At the vdW-DF-cx level, Li2MgZn (Fm-3m) (remark: without LO-TO splitting) shows a highest zone-center phonon of 414 cm-1. According to GGA-PBEsol, BeZn2SSe2 (Imm2) (remark: without LO-TO splitting) has a highest zone-center phonon of 525 cm-1. At the PET-OMat-S+D3(BJ) (machine-learned potential) level, In7GaP5As3 (P3m1) (remark: without LO-TO splitting) shows a highest zone-center phonon of 346 cm-1. At the r²SCAN level, PbGe3Se2Te2 (Cm) (remark: without LO-TO splitting) shows a highest zone-center phonon of 188 cm-1. According to r2SCAN+U, LaGdCuTiO6 (P2_1) (remark: without LO-TO splitting) has a highest zone-center phonon of 744 cm-1. According to GGA-PBEsol, AgCu2SbTe4 (I-42m) (remark: without LO-TO splitting) has a highest zone-center phonon of 185 cm-1. At the GGA-PBEsol level, BaSr2Cd (I4/mmm) (remark: without LO-TO splitting) shows a highest zone-center phonon of 104 cm-1. At the PET-OMat-S (machine-learned potential) level, Ru3Ir2PdNi6 (Pmm2) (remark: without LO-TO splitting) shows a highest zone-center phonon of 242 cm-1. At the PET-OMat-S (machine-learned potential) level, CoPt8 (I4/mmm) (at 5 GPa) (remark: without LO-TO splitting) shows a highest zone-center phonon of 181 cm-1. At the SevenNet-l3i5 (machine-learned potential) level, V3AlN2 (P6_3/mmc) (remark: without LO-TO splitting) shows a highest zone-center phonon of 594 cm-1. According to r²SCAN, Na2AgAs (Cmcm) (remark: without LO-TO splitting) has a highest zone-center phonon of 243 cm-1. According to SevenNet-l3i5 (machine-learned potential), Hf2AuNiCu2In2 (P-4m2) (remark: without LO-TO splitting) has a highest zone-center phonon of 182 cm-1. At the GGA-PBEsol level, MnCoPt2Ni2 (P2/m) (remark: without LO-TO splitting) shows a highest zone-center phonon of 285 cm-1. At the GGA-PBEsol level, BeAg2GeS4 (I-4) (+3.38% shear strain between [110] and [001]) (remark: without LO-TO splitting) shows a highest zone-center phonon of 531 cm-1. According to GGA-PBEsol, Co2Ni2GeSi (P4mm) (remark: without LO-TO splitting) has a highest zone-center phonon of 442 cm-1. At the r²SCAN level, Nb6AlBi (Pm-3) (on the lattice of Nb6InBi) (remark: without LO-TO splitting) shows a highest zone-center phonon of 252 cm-1.